* BaSeO4 in Pnma: diffusion Monte Carlo on cohesion (with LDA's fixed nodes, against r2SCAN) DMC correction to the cohesive energy -0.07 eV atom⁻¹
* zincblende SiC: diffusion Monte Carlo on cohesion (with LDA's fixed nodes, against r2SCAN) DMC correction to the cohesive energy 0.04 eV atom⁻¹
* Mg2Be2ON2 in R-3m: diffusion Monte Carlo on cohesion (with LDA's fixed nodes, against r2SCAN+rVV10) DMC correction to the cohesive energy -0.25 eV atom⁻¹